First-principles data

We ran HSE06 with spin–orbit coupling on AlN/In0.0625Al0.625Ga0.3125N on a (10−10) AlN substrate (remark: this method failed a lab check: barrier for holes) and found that its hole barrier from the first layer into the second is -0.368 eV.
We ran HSE06 on O on P's site next to a vacancy of P in zinc-blende InP (F-43m) (remark: the host may rearrange around O_P–v_P(+2)) and found that its metastable transition level above valence band (+2/+1) is 0.78 eV and its metastable transition level below conduction band (+2/+1) is 0.57 eV.
Experiment gives Sb2Te3 (trigonal, R-3m) a hole mass of 0.34 m_e (density-of-states). We ran r²SCAN+D3(BJ) on diantimony tritelluride (Fmm2) (remark: doubtful: the gap is so narrow that the bands may be inverted) and found that its hole mass (harmonic mean over directions) is 0.163 m_e.
When MnFePtNi (Pmmm) (-0.75% biaxial strain in the (001) plane) is calculated with PBEsol, the lattice constant a is 3.612 Å, the lattice constant b is 3.634 Å, the lattice constant c is 3.707 Å, the density is 12.44 g/cm³, the mean distance to the nearest neighbour is 2.562 Å and the shortest distance from Pt to its first shell of neighbours is 2.562 Å.
We ran r²SCAN+U+rVV10 on KLiWBr6 (P-31c) and found that its effective density of valence states at 300 K is 1.5e+20 per cm³, its distance to the next valence band of its spin is 0.00 eV and its distance to the valence top of the other spin is 0.70 eV.
When CaPb(BO3)2 (R-3) is calculated with r²SCAN, the volume is 11.7 Å³/atom.
We ran r²SCAN on Lu(CH3ON)2(HCO2)3 (C2) and found that its elastic constant (C44) is 14.7 GPa, its elastic constant (C55) is 12.6 GPa, its elastic constant (C66) is 24.0 GPa, its elastic constant (C15) is 0.8 GPa, its elastic constant (C25) is -0.3 GPa and its elastic constant (C35) is -1.4 GPa.
We ran r²SCAN+U on Ca2InMoO6 (C2/m) and found that its net magnetic moment is 0.00 μB/atom.